First-principles data

Q: What does HSE06 give for HfCoNiSi2 in I-4m2?
A: The net magnetization is 0.33 Bohr magnetons per atom.

Q: What does r²SCAN give for the Y-Ni-Zn compound Y3Ni3Zn in Cmcm, orthorhombic?
A: The calculated E_gap is 0.00 eV.